Simulation summary

With PBE, we obtain for Rb4ZnO3 (C2/c) an energy relative to competing phases of -34 meV/atom.